| crystal | symmetry | functional | result |
|---|---|---|---|
| V2GaC MAX phase | - | DFT (r2SCAN) | conventional cell volume 94.24 Å³; number of formula units Z 2 |
| Au2In2S3Te | C2 | hybrid DFT (HSE06) | volume of the conventional unit cell 432.0 Å³; number of atoms in the cell 16 |
| CdHg3Se4 | I-42m | Stillinger-Weber (force field) | cell volume V 448.5 Å³; number of formula units Z 2 |
| V4Ru3Cu9 | P-6m2 | DFT-PBE | unit-cell volume (16 atoms) 209.4 Å³ |